HfZr2VS8 (No. 21) / DFT-PBEsol (remark: another spin order may be lower) / magnetic moment: 0.95 μB per formula unit
Mg2Os4Si5 (No. 72) / DFT-r2SCAN / magnetic moment: 0.00 μB per formula unit
V9CoB6 (No. 87) / DFT-PBE (remark: another spin order may be lower) / magnetic moment: 1.1 μB per formula unit
La2Fe3 (No. 164) / r2SCAN+rVV10 / magnetic moment: 0.00 μB per formula unit